DFT results

NbRhPdCu (space group I-4m2) | r2SCAN | quadrupole coupling size (Cu): 19.1 MHz | highest NQR line (Cu): 9.56 MHz
ordered Ba0.5Ca0.5MgIn2 (space group R-3m, No. 166) | r2SCAN | quadrupole coupling size (Ca): 0.933 MHz | highest NQR line (Ca): 0.200 MHz | field gradient Vzz (Mg): 1.50 ×10²¹ V/m² | field gradient's asymmetry (Mg): 0.00 | quadrupole coupling size (Mg): 7.21 MHz | highest NQR line (Mg): 2.16 MHz